| formula | symmetry | method | result |
|---|---|---|---|
| Ca2HfPtO6 | C2/m | DFT-PBEsol | volume of the unit cell 235.8 Å³; number of atoms in the cell 20; volume per atom 11.79 Å³ |
| trigonal Ti₃C | P3m1 | DFT-r2SCAN | unit cell volume 1148 Å³; number of atoms in the cell 80 |
| TiW2CN2 | Amm2 | PET-OMat-S (machine-learned potential) | unit cell volume 123.6 Å³; number of formula units Z 2 |
| tetragonal Pd₅Ge₇ | I4mm | DFT-HSE06 | unit cell volume (Z = 2) 414.3 Å³ |
| cubic CaY₂S₄ | Fd-3m | DFT-r2SCAN | unit cell volume 1515 Å³; number of atoms in the cell 56; volume per atom 27.05 Å³ |
| monoclinic Be₂Zn₄Te₃Se₃ | Cm | DFT-PBEsol | unit-cell volume 557.0 Å³; number of atoms in the cell 24 |
| orthorhombic titanium aluminide | Pmm2 | DFT-PBE | unit cell volume 99.20 Å³; number of formula units Z 3 |
| tetragonal copper aluminum diselenide | P4₂/m | DFT-PBEsol | unit-cell volume (Z = 2) 198.0 Å³ |
| orthorhombic Mg₃SSeTe | Imm2 | DFT-PBEsol | unit cell volume 324.2 Å³; number of atoms in the cell 12 |
| orthorhombic CoNi₄Si₁₀ | Immm | DFT-PBEsol | unit cell volume (30 atoms) 385.4 Å³; volume per atom 12.85 Å³ |
| rhombohedral TaVMoWO₁₁ | R3m | PBE+D3(BJ) | unit cell volume (hexagonal axes) 672.7 Å³; number of atoms in the cell 45 |
| hexagonal Zr₃Al₃C₅ | P6₃/mmc | DFT-r2SCAN | cell volume V 268.4 Å³; number of formula units Z 2 |
| HfNi7 | P-6m2 | MACE-MPA-0 (machine-learned potential) | unit cell volume 95.42 Å³; number of formula units Z 1 |
| rhombohedral dizirconium carbide | R-3m | PET-OMAD-S (machine-learned potential) | unit cell volume (hexagonal axes) 152.2 Å³; number of atoms in the cell 9; volume per atom 16.91 Å³ |
| orthorhombic WCoB | Pnma | DFT-PBE | unit-cell volume (Z = 4) 123.4 Å³ |
| Ti2Zn3Si | P-1 | DFT-r2SCAN | unit cell volume 1061 Å³; number of atoms in the cell 72 |